Ca4P2IBr (space group P2/m) was studied in LAK, where its orientationally averaged effective hole mass (harmonic average) equals 0.858 m0.
Sc3Zr3In (space group P63/m) was studied in r²SCAN (remark: metallic, and in good metals electrons carry most of the heat), where its K/G equals 2.46, its vl equals 4.66 km/s, its transverse acoustic velocity equals 2.39 km/s, its Debye sound velocity vD equals 2.68 km/s, its Debye temperature TD equals 278 K and its minimum lattice thermal conductivity κ_min equals 0.64 W m⁻¹ K⁻¹.
La2InGaC2O2 (space group P3m1) was studied in r²SCAN, where its orientationally averaged effective hole mass (harmonic average) equals 0.750 m0, its shear modulus (VRH average) equals 60.95 GPa, its Young's modulus E in the Hill approximation equals 157.4 GPa, its elastic stiffness constant C11 equals 212.1 GPa and its elastic stiffness constant C12 equals 87.16 GPa.
Pd4Ni (space group I4/mmm) was studied in r²SCAN, where its total magnetic moment per atom equals 0.46 μ_B/atom.
Zn2MoO4(SeO3) (space group P21) was studied in r²SCAN, where its root-mean-square displacement of zinc atoms along a at 298 K equals 0.097 Å, its rms vibrational amplitude of Zn in the b direction at 298 K equals 0.111 Å, its Zn c-axis RMS displacement at 298 K equals 0.111 Å, its root-mean-square displacement of molybdenum atoms along a at 298 K equals 0.095 Å, its rms vibrational amplitude of Mo in the b direction at 298 K equals 0.115 Å and its Mo c-axis RMS displacement at 298 K equals 0.098 Å.
Within r²SCAN, Au2SnBi (space group R-3m) is found to have an absorption cross section per unit volume of a small sphere in water from 400 to 700 nm of 6.8 μm²/μm³ and an absorption cross section per unit volume of a small sphere in water from 700 to 1350 nm of 1.8 μm²/μm³.
Rb3Rh2Br9 (space group P63/mmc) (evaluated at temperature T = 300 K) was studied in r2SCAN+rVV10, where its frequency below which phonons contribute 50% of κL equals 20 cm^-1 and its frequency below which phonons contribute 90% of κL equals 59 cm^-1.
Within r²SCAN, La8Cu2Al (space group C2/m) is found to have an atomic volume of 30.3 Å³ per atom.
Within r²SCAN, K3MnCrO8 (space group R3m) (remark: signs depend on the cell's orientation) is found to have an ionic Pockels coefficient r33 of 1.62 pm/V, an ionic Pockels coefficient r13 of 0.82 pm/V, an ionic Pockels coefficient r51 of -0.51 pm/V and an ionic Pockels coefficient r22 of -0.59 pm/V.
Cs3CaV2O8 (space group C2/m) was studied in r²SCAN, where its density of states at the Fermi energy equals 0.43 per eV per atom.
Mn2VBr6 (space group C2/m) was studied in HSE, where its computed direct band gap equals 3.55 eV.
Zn3GaCr8S16 (space group R3m) was studied in r²SCAN, where its total magnetic moment per atom equals 0.86 μ_B/atom.
CeNp3O8 (space group Cmmm) was studied in r2SCAN+U, where its E_hull equals 0.0 meV per atom and its ρ equals 10.11 g cm⁻³.
Within SevenNet-l3i5 (machine-learned potential), Ni2In (space group Fd-3m) is found to have a shear modulus (VRH average) of 32.36 GPa, a Young's modulus E in the Hill approximation of 90.15 GPa, an elastic stiffness constant C11 of 171.9 GPa, an elastic stiffness constant C12 of 124.9 GPa, an elastic stiffness constant C44 of 40.08 GPa and a Hill-averaged Poisson ratio of 0.393.
Within r2SCAN with HSE06 band edges, nitrogen incorporated on the oxygen sublattice (NO) in Pb3GeO5 (space group P21) (Wyckoff position 2a (0.33, 0.09, 0.31)) is found to have a spectral width of the emission at T = 300 K (e⁻ capture, initial q = 0) of 0.53 eV.
Within r²SCAN, FeCo5 (space group P-3m1) is found to have an average surface energy of the equilibrium crystal shape of 2.59 J m⁻², an ECS flatness of 1.001, an elongation of the Wulff polyhedron of 1, a sphericity Ψ of the equilibrium particle shape of 0.96 and a formation energy E_f of 5 nm NPs of 0.160 eV per atom.